Compound, Symmetry, Functional, Bulk modulus [GPa]
CoIrAl₂, "Fm3̄m, No. 225", DFT (r2SCAN), 203
ScWO4Cl, P4/nmm, DFT (r2SCAN), 57